Calculated properties

[r²SCAN] LiPdGa2 (Fm-3m): modulus of rigidity (G) = 33.4 GPa, Young modulus = 90.3 GPa, ν = 0.35, ρ_calc = 7.37 g/cm3, inverse volume compressibility = 101 GPa, Ranganathan–Ostoja-Starzewski anisotropy index = 6.3
[r2SCAN with spin–orbit coupling] PbSnTe2 (R3m) (remark: The undoped crystal's own electrons and holes change the coefficient by 10 μV/K or more up to 10¹⁹ per cm³ at 300 K, up to 10²⁰ at 600 K and up to 10²⁰ at 900 K, and the second set's often at heavier doping and lower temperature too. Those values, of which some even have their sign reversed, hang on the gap, and on giving electrons and holes the same relaxation time. r2SCAN usually makes a gap too narrow. HSE06 gives these bands a gap of 0.16 eV): intrinsic a-axis conductivity per unit relaxation time (σa/τ) at T = 300 K = 1.1 ×10¹⁸ per Ω m s, intrinsic a-axis conductivity per unit relaxation time (σa/τ) at T = 600 K = 4.3 ×10¹⁸ per Ω m s, intrinsic a-axis conductivity per unit relaxation time (σa/τ) at T = 900 K = 9.3 ×10¹⁸ per Ω m s, undoped electrical conductivity over relaxation time along the c axis at 300 K = 1.2 ×10¹⁸ per Ω m s, undoped electrical conductivity over relaxation time along the c axis at 600 K = 5.5 ×10¹⁸ per Ω m s, undoped electrical conductivity over relaxation time along the c axis at 900 K = 13 ×10¹⁸ per Ω m s